We ran DFT (r2SCAN) on Li3Al4AsS6 [R3, rhombohedral] and found that its net magnetic moment is 0.0 μB/atom.

When ZnMnAl4Se8 [P-4, tetragonal] is calculated with r2SCAN+rVV10, the largest spin moment within a sphere is 4.27 μB.

We ran DFT (r2SCAN) on HfPd2Pt [Cmcm, orthorhombic] and found that its states at the Fermi level per eV per atom of its element (Hf 5d) is 0.21, its states at the Fermi level per eV per atom of its element (Pd 4d) is 0.14 and its states at the Fermi level per eV per atom of its element (Pt 5d) is 0.12.

We ran DFT-PBEsol on La3ScSe4O4 [C2] (remark: doubtful) and found that its mean electron effective mass is 0.55 m_e.

We ran r2SCAN+rVV10 with HSE06 band edges on a Pb substitutional on Bi (Pb(Bi)) in Bi2S6O21 [P-1, triclinic] (2i, frac. coords. 0.09 0.09 0.27, growth conditions minimizing the defect's E_form) (remark: further charges may be stable) and found that its formation energy with Fermi level at valence band top (charge -1) is 2.72 eV.

We ran r2SCAN+U on Na2CrH2F8 [C2/m] and found that its elastic constant (C11) is 86.9 GPa, its elastic constant (C12) is 12.2 GPa, its elastic constant (C13) is 25.7 GPa, its elastic constant (C22) is 58.5 GPa, its elastic constant (C23) is 23.4 GPa and its elastic constant (C33) is 69.4 GPa.

When H in an interstitial position (H(i)) in TlDySe2 [R-3m, rhombohedral] is calculated with r2SCAN+rVV10 with HSE06 band edges (remark: 4f levels left out), the transition level above valence band (+1/-1) is 0.25 eV and the transition level below conduction band (+1/-1) is 1.45 eV.

When AgCrHfS4 [Cm, monoclinic] is calculated with DFT (r2SCAN), the bulk modulus is 52 GPa.